Q: What does r2SCAN+rVV10 give for Sr3MgGeTe2 (space group P4/nmm)?
A: The unit-cell volume is 455.6 Å³, the number of formula units Z is 2 and the volume per atom is 32.54 Å³.

Q: What does LDA give for BiTlSeTe (space group P-6m2)?
A: The conventional cell volume (8 atoms) is 240.3 Å³.

Task: estimate the r2SCAN-L result for chalcopyrite CuBS2.
Answer: unit cell volume 226.3 Å³ and number of atoms in the cell 16

Q: What does r2SCAN give for Ti3MoGe2 (space group P4/mmm)?
A: The volume of the conventional unit cell (6 atoms) is 94.48 Å³ and the volume per atom is 15.75 Å³.